Calculated properties

At the PET-OMAD-S (machine-learned potential) level, ordered Cd0.625Hg0.375Te (Cm, no. 8) shows a cell volume of 1101 Å³ and a number of atoms in the cell of 32.
According to r²SCAN, hieratite (potassium hexafluorosilicate) has a cell volume of 515.2 Å³ and a number of formula units Z of 4.
At the PBEsol level, ordered In0.5Al0.5P (Pmc2_1, no. 26) shows a cell volume of 181.5 Å³, a number of atoms in the cell of 8 and a volume per atom of 22.69 Å³.
According to r²SCAN+U, Cu3MnV4O14 (P1, no. 1) has a cell volume (Z = 1) of 296.6 Å³.
According to r²SCAN+rVV10, Fr2Te (P63/mmc) has a cell volume (Z = 2) of 297.5 Å³ and a volume per atom of 49.59 Å³.
At the MS-B86bl level, sodium nitrate (R32, no. 155) shows a cell volume (hexagonal axes, Z = 3) of 213.1 Å³ and a volume per atom of 14.21 Å³.
At the r²SCAN+rVV10 level, Rb2KLuI6 (Fm-3m, no. 225) shows a cell volume (40 atoms) of 1898 Å³ and a volume per atom of 47.45 Å³.
At the r²SCAN0 level, AlPO4 (P21) shows a cell volume (12 atoms) of 184.6 Å³.
At the r²SCAN level, DyFe6Ge6 (Cmcm, no. 63) shows a cell volume (52 atoms) of 740.0 Å³.
According to r²SCAN, SiP4O12 (Pbcn) has a cell volume (68 atoms) of 877.2 Å³.
According to r²SCAN, 3R-calcium digermanide has a cell volume (hexagonal axes, 9 atoms) of 215.2 Å³.
At the r²SCAN level, LaAg2Al (Fm-3m, no. 225) shows a cell volume (Z = 4) of 353.8 Å³ and a volume per atom of 22.11 Å³.
According to r²SCAN, K4BaNb5O15 (C2/m) has a cell volume of 649.0 Å³ and a number of atoms in the cell of 50.
According to r²SCAN+U, Na2FeAlO4 (Pc, no. 7) has a cell volume (16 atoms) of 207.7 Å³.
At the PBEsol level, Hf4PdHg (P4/mmm, no. 123) shows a cell volume (Z = 1) of 119.5 Å³.
At the r²SCAN level, BaNi5Ge3 (Cmcm, no. 63) shows a cell volume of 558.4 Å³, a number of atoms in the cell of 36 and a volume per atom of 15.51 Å³.
At the PBEsol level, Pb2LaNbO6 (C2/m) shows a cell volume (20 atoms) of 305.1 Å³.
At the PBEsol level, MgZn3Cd6In6 (P1, no. 1) shows a cell volume of 345.7 Å³, a number of formula units Z of 1 and a volume per atom of 21.61 Å³.
According to MACE-MPA-0 (machine-learned potential), InGaAs2 (Pmn21) has a cell volume (8 atoms) of 213.4 Å³.
According to r²SCAN+rVV10+SOC, LaPdSn2Si (I4mm, no. 107) has a cell volume (Z = 2) of 226.8 Å³.
According to r²SCAN+rVV10, SrPtSn2Si (I4mm) has a cell volume (Z = 2) of 231.1 Å³.
At the BLYP level, Sr2SnS3F2 (Pnma) shows a cell volume (Z = 4) of 729.9 Å³.
According to rev-vdW-DF2, PdXe35 (P-6m2, no. 187) has a cell volume (Z = 1) of 2102 Å³ and a volume per atom of 58.40 Å³.
According to SCAN, W2SiGe3 (Amm2) has a cell volume of 173.1 Å³, a number of formula units Z of 2 and a volume per atom of 14.42 Å³.
According to HSE06, chromium monoboride (Pnma, no. 62) has a cell volume (Z = 4) of 64.63 Å³ and a volume per atom of 8.078 Å³.
At the SCAN+rVV10 level, Cu10AlPt (P-62m, no. 189) shows a cell volume (12 atoms) of 140.5 Å³ and a volume per atom of 11.71 Å³.
At the r²SCAN level, ceria (CeO2) shows a cell volume (12 atoms) of 160.5 Å³.
According to r²SCAN+rVV10, RbVF6 (R-3, no. 148) has a cell volume (hexagonal axes, Z = 3) of 345.1 Å³.
According to r²SCAN, TiRh3 (Pm-3m, no. 221) has a cell volume of 55.76 Å³ and a number of atoms in the cell of 4.
According to Stillinger-Weber (force field), ordered Hg0.5Zn0.5S (P6_3mc, no. 186) has a cell volume (8 atoms) of 178.5 Å³.
According to PBEsol, Si4Ge3Sn (Cm) has a cell volume (16 atoms) of 372.8 Å³ and a volume per atom of 23.30 Å³.
At the vdW-DF-cx level, Ca18ScGa17Se18S27 (P3m1) shows a cell volume of 1949 Å³ and a number of formula units Z of 1.